{"compound": "AgBr2Cl2Y", "space_group": "Cmmm", "method": "HSEsol", "theoretical electronic band gap [eV]": 3.4}
{"compound": "Ag3AuLa2", "space_group": "Pmm2", "system": "pressurized to 4 GPa", "method": "DFT-LDA", "theoretical electronic band gap [eV]": 0.0}
{"compound": "MgNiGe", "space_group": "I4/mmm", "method": "HSE06 hybrid DFT", "theoretical electronic band gap [eV]": 0.0}
{"compound": "CsF3MnO3P", "space_group": "P21", "method": "HSE06 hybrid DFT", "theoretical electronic band gap [eV]": 3.9}
{"compound": "Cs5O6Re", "space_group": "C2/m", "method": "HSE06 hybrid DFT", "theoretical electronic band gap [eV]": 3.6}
{"compound": "MnTa2F12", "space_group": "P-1", "method": "HSE06 hybrid DFT", "theoretical electronic band gap [eV]": 5.5}
{"compound": "CeNa2S4Y", "space_group": "P2/m", "method": "HSE06 hybrid DFT", "theoretical electronic band gap [eV]": 2.8}
{"compound": "ordered Cs0.75Na0.25Te", "space_group": "Immm", "system": "+1.6% uniaxial deformation along [001]", "method": "HSE06 hybrid DFT", "theoretical electronic band gap [eV]": 1.1}
{"compound": "Dy2Rh3Sn5", "space_group": "Cmc21", "method": "r2SCAN meta-GGA", "remark": "4f levels left out", "theoretical electronic band gap [eV]": 0.0}
{"compound": "CrNaO7P2", "space_group": "P21/c", "method": "HSE06 hybrid DFT", "theoretical electronic band gap [eV]": 5.2}
{"compound": "CoCuIrO6", "space_group": "P31c", "method": "HSE06 hybrid DFT", "theoretical electronic band gap [eV]": 1.3}
{"compound": "Cr2Se4Ti", "space_group": "C2/m", "method": "r2SCAN meta-GGA", "theoretical electronic band gap [eV]": 0.0}